[HSE06+D3] C14H12Cl6Si2 [P-1], under 1.5 GPa: maximum first-shell H–neighbour separation r_max = 1.096 Å, ΔV/V = -10.67 %